DFT results

Na2Ti2As2O [I4/mmm] / GGA-PBEsol / unit-cell volume (Z = 2): 246.4 Å³
Mg3In2Ga2 [C2/m] / r²SCAN / unit cell volume: 300.2 Å³ / number of formula units Z: 2 / volume per atom: 21.44 Å³
Sr3Pb5TeBr14 [Cm] / HSE06+D3 / unit cell volume (Z = 2): 1385 Å³ / volume per atom: 30.10 Å³
YScAlN3 [Imm2] / BLYP / unit cell volume: 145.2 Å³ / number of formula units Z: 2 / volume per atom: 12.10 Å³
SrPbHf2O6 [I-42m] / SevenNet-0 (machine-learned potential) / unit cell volume: 280.7 Å³ / number of formula units Z: 2 / volume per atom: 14.04 Å³
rock-salt lanthanum monoselenide [Fm-3m] / GGA-PBEsol / cell volume V (8 atoms): 218.5 Å³
ordered Ti4Si0.5Ge0.5C2S [Imm2] / r²SCAN / cell volume V (32 atoms): 410.5 Å³
fluorite-type AuGa2 / GGA-PBEsol / unit cell volume (Z = 4): 225.1 Å³
In2ZnSiN4 [Pm] / MACE-MPA-0 (machine-learned potential) / unit cell volume: 108.7 Å³ / number of atoms in the cell: 8
MnPdF4 [Cmmm] / HSE / volume of the conventional unit cell (12 atoms): 164.5 Å³
SnCd4Se5 [I-4] / GGA-PBEsol / conventional cell volume: 595.3 Å³ / number of atoms in the cell: 20 / volume per atom: 29.77 Å³
La-123 (Ba2LaCu3O7) [Pmmm] / PET-OMAD-S (machine-learned potential) / unit cell volume (13 atoms): 176.4 Å³ / volume per atom: 13.57 Å³
Al8P3As2Sb3 [Pm] / GGA-PBEsol / unit cell volume: 386.5 Å³ / number of formula units Z: 1
epsilon-hafnium dihydride / GGA-PBE / cell volume (6 atoms): 52.45 Å³
Sr4Zr4O11 [Amm2] / GGA-PBEsol / unit cell volume (38 atoms): 550.8 Å³ / volume per atom: 14.50 Å³
O4N3H9S2 [P1] / r²SCAN / cell volume V: 186.7 Å³ / number of atoms in the cell: 18
C15 LaIr2 / BEEF-vdW / volume of the unit cell: 469.0 Å³ / number of atoms in the cell: 24 / volume per atom: 19.54 Å³
K2VCl6 [Immm] / r2SCAN+U+rVV10 / unit cell volume (Z = 2): 446.0 Å³
NbPtGe [Pnma] / PET-OMat-S (machine-learned potential) / conventional cell volume: 195.7 Å³ / number of formula units Z: 4 / volume per atom: 16.31 Å³
Bi2TiAlO6 [P4/mmm] / SevenNet-l3i5 (machine-learned potential) / cell volume V: 116.3 Å³ / number of atoms in the cell: 10
CaZn2N2 [P-3m1] / GGA-PBEsol / unit-cell volume (5 atoms): 60.65 Å³
LiBaBO3 [P2_1/c] / r²SCAN / volume of the unit cell (24 atoms): 302.4 Å³
TiGeO4 [P6_3mc] / GGA-PBEsol / unit cell volume (12 atoms): 271.6 Å³
SnNi3 [I4/mmm] / GGA-PBEsol / cell volume (Z = 4): 199.4 Å³ / volume per atom: 12.46 Å³